crystal	symmetry	system	method	remark	result
CsCl-type CsBr	Pm-3m	-2.4% biaxial strain in the (110) plane, other dimensions held	HSE06 hybrid DFT	doubtful	hole effective mass (harmonic mean over directions) 1.196 m₀
Eu2 O2 Te1	#164	-	GGA-PBEsol	-	N(E) within ~0.2 eV of EF 2.320 states/eV per atom; spin polarization near EF 92.15 %; maximum site-projected spin moment 6.216 μ_B
In1 Pt2 Se3	#164	-	r2SCAN meta-GGA	-	mean interband ε″ (800–2500 nm) 31
Sn5S4Se6	P3m1	In substituting for Sn (site 4 of 5), 1 in 15	HSE06+D3(BJ)	doubtful: it includes the strain energy of another functional's geometry	substitutional energy 0.75 eV
Ag1 Cu2 P1 S4	#31	antisite Ag on the Cu sublattice, in the growth limit that most favours this defect	r²SCAN with HSE06 band edges	further charges may be stable	defect formation energy with EF halfway between the VBM and CBM 0.16 eV
Ca2 Ga4 Ir1 Ni3	#115	-	r2SCAN meta-GGA	-	Ca 3d projected DOS at the Fermi level (states/eV per Ca atom) 0.33; Ni 3d projected DOS at the Fermi level (states/eV per Ni atom) 0.44; Ir 5d projected DOS at the Fermi level (states/eV per Ir atom) 0.33; Ga 4s projected DOS at the Fermi level (states/eV per Ga atom) 0.058; Ga 4p projected DOS at the Fermi level (states/eV per Ga atom) 0.41
Ba1 F12 Sb2	#2	-	r²SCAN+rVV10	-	energy above hull (E_hull) 0.0 meV per atom; energy of cohesion 4.17 eV/atom; calculated density 4.86 g/cm³; formation energy per atom including spin-orbit coupling -2.931 eV/atom
Al1 Cu1 Ni1 Pt1	#47	-	GGA-PBEsol	-	N(E) within ~0.2 eV of EF 0.272 states/eV per atom; G_Hill 93.00 GPa; modulus of elasticity (Hill average) 242.3 GPa; ν_VRH 0.303; longitudinal sound speed in the polycrystalline material 5.353 km/s; transverse wave speed cT in a polycrystalline solid 2.846 km/s
Ca1 Mg2 Rh1	#62	-	r2SCAN meta-GGA	-	C_abs/V of a small sphere in water (400–700 nm) 25 μm²/μm³; C_abs/V of a small sphere in water (700–1350 nm) 5.8 μm²/μm³
Ga1 Hf2 Sb2 Zr4	#38	-	HISS	-	N(E) within ~0.4 eV of EF 0.285 states/eV per atom; mixing enthalpy with respect to P-62m Hf6GaSb2 and P-62m Zr6GaSb2 -30.07 meV per atom
4H-AlN	-	Co replacing Al, Wyckoff site 2b, x = 1/3, y = 2/3, z = 0.25	r²SCAN with HSE06 band edges	-	(2+/+) double donor level above the valence band 0.60 eV; (2+/+) double donor level below the conduction band 4.70 eV; (+/0) donor level above the valence band 1.30 eV; (+/0) donor level below the conduction band 4.01 eV; (0/-) acceptor level above the valence band 2.62 eV; (0/-) acceptor level below the conduction band 2.68 eV
Hf1 Si1 Ti1	#46	-	HSE06 hybrid DFT	-	N(E) within ~0.2 eV of EF 0.342 states/eV per atom